Calculated properties

Sc2InN3 (P-3m1) by LDA => unit cell volume (Z = 1) 68.47 Å³
VW (Fd3̄m, No. 227) by LDA => cell volume V 223.8 Å³, number of atoms in the cell 16
NiAl₅ (Cmmm, No. 65) by EAM (force field) => unit cell volume (Z = 2) 175.1 Å³
zinc blende chromous sulfide by r2SCAN => volume of the unit cell 167.2 Å³, number of formula units Z 4
CsCl-type PdMg (Pm3̄m, No. 221) by PBEsol => conventional cell volume 31.10 Å³, number of atoms in the cell 2
TlSm2F7 (Cmmm) by r2SCAN => cell volume V 370.2 Å³, number of atoms in the cell 20, volume per atom 18.51 Å³
Sn₃S₄Se₂ (P3̄m1, No. 164) by PBE+D3(BJ) => unit cell volume (Z = 1) 211.6 Å³
β-HfB₂O₅ by r2SCAN0 => cell volume 267.5 Å³, number of atoms in the cell 32
Ga₄AlP₅ (Imm2, No. 44) by GFN1-xTB (tight binding) => volume of the conventional unit cell (20 atoms) 445.2 Å³
AlAsO₄ (aluminum orthoarsenate) (I4̄, No. 82) by PBEsol => unit cell volume (12 atoms) 198.5 Å³
Sc₂Te₃ (scandium sesquitelluride) (Immm, No. 71) by r2SCAN+rVV10 => cell volume (10 atoms) 299.8 Å³, volume per atom 29.98 Å³
LaGaSiO (P4/nmm, No. 129) by r2SCAN => unit-cell volume (Z = 2) 154.9 Å³, volume per atom 19.36 Å³
CoCu₃Al₃ (Imm2, No. 44) by PBEsol => unit-cell volume 173.0 Å³, number of atoms in the cell 14
MgCdS2 (R3m) by vdW-DF-C09 => cell volume V (hexagonal axes, 12 atoms) 286.2 Å³
ZrNbMo₂ (Fm3̄m, No. 225) by MACE-MPA-0 (machine-learned potential) => cell volume V (Z = 4) 286.4 Å³
HfGeW2O10 (Pmm2) by PBEsol => volume of the unit cell 175.4 Å³, number of atoms in the cell 14
CaLaZnIn (Imm2, No. 44) by PET-OMat-S (machine-learned potential) => cell volume V 227.0 Å³, number of atoms in the cell 8, volume per atom 28.38 Å³
K₄ZnNiSe₄ (C2/m, No. 12) by PBEsol => cell volume V 523.6 Å³, number of atoms in the cell 20
Ba2AlIn3O8 (P3) by MACE-MPA-0 (machine-learned potential) => unit cell volume (14 atoms) 263.9 Å³, volume per atom 18.85 Å³
Ti₆GaN (R3̄, No. 148) by PBEsol => unit cell volume (hexagonal axes, 24 atoms) 355.0 Å³
B6As (R-3m) by PBE => cell volume (hexagonal axes) 390.9 Å³, number of formula units Z 6, volume per atom 9.308 Å³
CaPt₂Al (Pmmn, No. 59) by r2SCAN => unit cell volume (Z = 2) 161.3 Å³, volume per atom 20.16 Å³
scheelite-type lead tungsten oxide by BEEF-vdW => cell volume V 383.5 Å³, number of formula units Z 4, volume per atom 15.98 Å³
SrHfPt₂ (P4/mmm, No. 123) by HSE06 => volume of the conventional unit cell 86.36 Å³, number of atoms in the cell 4